Computed values

We ran SevenNet-0 (machine-learned potential) on SrLa3Bi2 in Immm and found that its conventional cell volume (12 atoms) is 427.3 Å³.